r²SCAN gives MgMoN2 in P63/mmc (at 300 K) a lattice thermal conductivity (kL) of 55 W m⁻¹ K⁻¹, a phonon thermal conductivity of the isotopically pure crystal of 67 W m⁻¹ K⁻¹, a lattice thermal conductivity at a grain size of 100 nm of 29 W m⁻¹ K⁻¹, a thermal diffusivity of the lattice of 19 mm²/s, a volumetric heat capacity at constant volume of 2.90 MJ/(m³ K) and an anharmonic phonon linewidth as a percentage of phonon frequency (weighted by heat capacity) of 0.42.

r²SCAN gives BaGeB2Se6 in P1 (for T = 300 K) a κL,a of 2.0 W m⁻¹ K⁻¹, a κ_lat (b axis) of 1.8 W m⁻¹ K⁻¹ and a phonon thermal conductivity parallel to c of 1.8 W m⁻¹ K⁻¹.

r2SCAN+U predicts that SrCo3(P2O7)2 in P2_1/c (for T = 300 K) has a lattice thermal conductivity (kL) of 2.9 W m⁻¹ K⁻¹, a phonon thermal conductivity of the isotopically pure crystal of 2.9 W m⁻¹ K⁻¹, a lattice thermal conductivity at a grain size of 100 nm of 2.3 W m⁻¹ K⁻¹, a thermal diffusivity of the lattice of 1.2 mm²/s, a volumetric heat capacity at constant volume of 2.37 MJ/(m³ K) and an anharmonic phonon linewidth as a percentage of phonon frequency (weighted by heat capacity) of 2.0.

r²SCAN gives CuU3O10 in P-1 (for T = 300 K) a κL,a of 4.2 W m⁻¹ K⁻¹, a κ_lat (b axis) of 3.6 W m⁻¹ K⁻¹ and a phonon thermal conductivity parallel to c of 4.6 W m⁻¹ K⁻¹.

r²SCAN gives Rb2Si4O9 in P6_3/m (for T = 300 K) a κL,a of 4.2 W m⁻¹ K⁻¹, a κ_lat (b axis) of 4.2 W m⁻¹ K⁻¹ and a phonon thermal conductivity parallel to c of 7.3 W m⁻¹ K⁻¹.

r2SCAN+U gives V2OF5 in P1 (for T = 300 K) a lattice thermal conductivity (kL) of 6.6 W m⁻¹ K⁻¹, a phonon thermal conductivity of the isotopically pure crystal of 6.6 W m⁻¹ K⁻¹, a lattice thermal conductivity at a grain size of 100 nm of 5.3 W m⁻¹ K⁻¹, a thermal diffusivity of the lattice of 2.5 mm²/s, a volumetric heat capacity at constant volume of 2.66 MJ/(m³ K) and an anharmonic phonon linewidth as a percentage of phonon frequency (weighted by heat capacity) of 2.2.